DFT results

Crystal, Space group, Functional, Result
Rb2YUTe4, P2/m, r2SCAN+rVV10, magnitude of the U spin magnetic moment with spin-orbit coupling 2.69 μB
Mn4Rh3Pt, R-3m, r²SCAN, magnitude of the Mn spin magnetic moment with spin-orbit coupling 3.94 μB
Ti6VTe2, P-62m, r²SCAN, magnitude of the V spin magnetic moment with spin-orbit coupling 0.83 μB; total spin mag. moment incl. SO coupling 3.03 μB per formula unit
LiTlUBr6, P-31c, r2SCAN+U, magnitude of the U spin magnetic moment with spin-orbit coupling 1.85 μB; total spin mag. moment incl. SO coupling 1.90 μB per formula unit